First-principles data

At the r2SCAN+rVV10 level, hexagonal GST147 shows a conventional cell volume of 380.0 Å³, a number of atoms in the cell of 12 and a volume per atom of 31.67 Å³. According to r2SCAN+rVV10, cesium zinc chloride (Cs3ZnCl5) (No. 140) has a volume of the conventional unit cell of 1191 Å³ and a number of formula units Z of 4. At the PET-OMat-S+D3(BJ) (machine-learned potential) level, ordered Rb0.5K2.5P (No. 156) shows a unit cell volume of 278.0 Å³ and a number of atoms in the cell of 8. At the PET-OMat-S (machine-learned potential) level, Cu2Al intermetallic (No. 129) shows a cell volume of 81.68 Å³, a number of formula units Z of 2 and a volume per atom of 13.61 Å³. At the PBEsol+D3(BJ)-ATM+SOC level, vacancy-ordered double perovskite Cs2TeBr6 (Fm-3m) shows a unit cell volume of 1194 Å³, a number of formula units Z of 4 and a volume per atom of 33.16 Å³. According to r2SCAN, CuSbTe (No. 62) has a unit cell volume (Z = 4) of 341.4 Å³. At the r2SCAN level, scandium niobium oxide (ScNb2O6) (No. 14) shows a unit cell volume of 213.4 Å³ and a number of atoms in the cell of 18. According to rev-vdW-DF2, molybdenum rhenium telluride (MoReTe4) (No. 187) has a cell volume V (Z = 1) of 152.9 Å³. At the r2SCAN level, SnPO3F (stannous monofluorophosphate) (No. 146) shows a cell volume V (hexagonal axes) of 318.6 Å³ and a number of formula units Z of 3. At the PBEsol level, ordered PbS0.5Se0.5 (No. 10) shows a volume of the conventional unit cell of 324.3 Å³ and a number of atoms in the cell of 12. At the r2SCAN level, MoRu (Pmma) shows a cell volume (Z = 2) of 58.25 Å³ and a volume per atom of 14.56 Å³. At the PBEsol level, titanium tantalum antimonide (TiTaSb) (No. 139) shows a cell volume V (12 atoms) of 227.6 Å³.